Ag$_{2}$Cr$_{2}$RhS$_{6}$ [C2/m], absolute temperature 300 K by r²SCAN => frequency below which heat is carried (50%) 65 cm-1, frequency below which heat is carried (90%) 146 cm-1
U$_{2}$ZrS$_{5}$ [Pnma], absolute temperature 600 K by r²SCAN => frequency below which heat is carried (50%) 36 cm-1, frequency below which heat is carried (90%) 103 cm-1
Ca$_{2}$TeF$_{2}$ [I4/mmm], absolute temperature 600 K by r²SCAN => frequency below which heat is carried (50%) 67 cm-1, frequency below which heat is carried (90%) 265 cm-1
Be2(BO3)F [R-3c], at 600 K by r²SCAN => frequency below which heat is carried (50%) 241 cm-1, frequency below which heat is carried (90%) 599 cm-1
La2SiO5 [C2/c], at 300 K by r²SCAN => frequency below which heat is carried (50%) 37 cm-1, frequency below which heat is carried (90%) 262 cm-1
LaY$_{3}$S$_{6}$ [P2$_{1}$/m], absolute temperature 600 K by r²SCAN => frequency below which heat is carried (50%) 49 cm-1, frequency below which heat is carried (90%) 124 cm-1
Lu2Ti2O7 [C2/m], at 600 K by r²SCAN => frequency below which heat is carried (50%) 53 cm-1, frequency below which heat is carried (90%) 344 cm-1
Li5ReN4 [Pmmn], at 600 K by r²SCAN => frequency below which heat is carried (50%) 66 cm-1, frequency below which heat is carried (90%) 139 cm-1
WMoSe$_{4}$ [P$\bar{3}$m1], absolute temperature 300 K by r2SCAN+rVV10 => frequency below which heat is carried (50%) 70 cm-1, frequency below which heat is carried (90%) 117 cm-1
barium thiosilicate (Ba$_{2}$SiS$_{4}$) [Pnma], absolute temperature 300 K by r2SCAN+rVV10 => frequency below which heat is carried (50%) 35 cm-1, frequency below which heat is carried (90%) 189 cm-1
Ga$_{4}$Cr$_{2}$O$_{9}$ [P$\bar{3}$c1], absolute temperature 300 K by r2SCAN+U => frequency below which heat is carried (50%) 87 cm-1, frequency below which heat is carried (90%) 178 cm-1
Co$_{2}$GeO$_{3}$ [P$\bar{1}$], absolute temperature 300 K by r2SCAN+U => frequency below which heat is carried (50%) 51 cm-1, frequency below which heat is carried (90%) 152 cm-1
Ca$_{5}$MnO$_{6}$ [C2/m], absolute temperature 300 K by r2SCAN+U => frequency below which heat is carried (50%) 100 cm-1, frequency below which heat is carried (90%) 319 cm-1
rhombohedral germanium telluride, absolute temperature 300 K by r2SCAN+rVV10 => frequency below which heat is carried (50%) 56 cm-1, frequency below which heat is carried (90%) 126 cm-1
Ba$_{3}$P$_{6}$O$_{6}$N$_{8}$ [P$\bar{3}$], absolute temperature 300 K by r²SCAN => frequency below which heat is carried (50%) 61 cm-1, frequency below which heat is carried (90%) 445 cm-1
Mg$_{5}$TeSe$_{4}$ [I$\bar{4}$m2], absolute temperature 300 K by r2SCAN+rVV10 => frequency below which heat is carried (50%) 50 cm-1, frequency below which heat is carried (90%) 97 cm-1
iron cobaltite (Co$_{2}$FeO$_{4}$) [Imma], absolute temperature 300 K by r2SCAN+U => frequency below which heat is carried (50%) 75 cm-1, frequency below which heat is carried (90%) 187 cm-1
SrMn(SO4)2 [R-3], at 300 K by r2SCAN+U => frequency below which heat is carried (50%) 62 cm-1, frequency below which heat is carried (90%) 175 cm-1
LaOS [Cmce], absolute temperature 300 K by r²SCAN => frequency below which heat is carried (50%) 60 cm-1, frequency below which heat is carried (90%) 274 cm-1
calcium thiogallate (CaGa$_{2}$S$_{4}$) [Cccm], absolute temperature 600 K by r²SCAN => frequency below which heat is carried (50%) 58 cm-1, frequency below which heat is carried (90%) 167 cm-1
Ca$_{3}$AlP$_{3}$ [Pnma], absolute temperature 600 K by r²SCAN => frequency below which heat is carried (50%) 73 cm-1, frequency below which heat is carried (90%) 197 cm-1
LaAl(PO4)2 [P-3], at 600 K by r²SCAN => frequency below which heat is carried (50%) 183 cm-1, frequency below which heat is carried (90%) 548 cm-1